formula; symmetry; case; method; remark; result
La₂PtPd (112̄0); R3̄m; 8.4 Å thick; HISS; -; density of states within about 0.2 eV of the Fermi level 0.528 states/eV per atom
W₃V₂C₅; P6̄m2; -; r²SCAN-L; -; density of states within about 0.2 eV of the Fermi level 0.552 states/eV per atom
Os₅Ir; Amm2; -; r2SCAN; -; density of states within about 0.2 eV of the Fermi level 0.554 states/eV per atom
Zr₃O; -; (11-20) film, thickness: approx. 11 Å; rev-vdW-DF2; -; density of states within about 0.2 eV of the Fermi level 0.880 states/eV per atom
BaPbCoGe₂; I4mm; -; vdW-DF2; -; density of states within about 0.2 eV of the Fermi level 0.749 states/eV per atom
LaAuGe; -; (11-20) film, roughly 9 angstroms thick, using the ordered phase's crystallographic axes, outermost gold atoms replaced by copper; HISS; -; density of states within about 0.2 eV of the Fermi level 0.370 states/eV per atom
FeIr₂Rh (100); I4/mmm; 7.6 Å thick; HSE03; -; "density of states within about 0.2 eV of the Fermi level 0.671 states/eV per atom; spin polarisation near the Fermi level -15.40 %; largest spin moment on one atom 3.624 μB"
Mn₇Pb; Fm3̄m; -; LDA; -; "density of states within about 0.2 eV of the Fermi level 1.291 states/eV per atom; spin polarisation near the Fermi level -53.72 %; largest spin moment on one atom 3.551 μB"
HfTaSe₂Te₂; C2/m; sheet, layer count 2; r²SCAN+D3(BJ)-ATM; doubtful; density of states within about 0.2 eV of the Fermi level 0.477 states/eV per atom
NbRh₂Al; -; (110) film, ≈8 Å thick, Al → Ga substitution at the outermost Al sites; HSE06; -; density of states within about 0.2 eV of the Fermi level 0.675 states/eV per atom
VMn₂Ge; P4/mmm; -; PBEsol; -; "density of states within about 0.2 eV of the Fermi level 0.724 states/eV per atom; mean Fermi velocity 2.309 10⁵ m/s; spin polarisation near the Fermi level -75.05 %; largest spin moment on one atom 0.670 μB"
RhCo2CuAl4; R-3m; -; BLYP; -; density of states within about 0.2 eV of the Fermi level 0.573 states/eV per atom